First-principles data

We ran HISS on Pb4SbSe2Br (#139) and found that its cell volume is 498.3 Å³, its number of formula units Z is 2 and its volume per atom is 31.15 Å³. We ran r2SCAN+rVV10 on Zr2NF2 (P-3m1) and found that its cell volume V is 63.40 Å³ and its number of atoms in the cell is 5.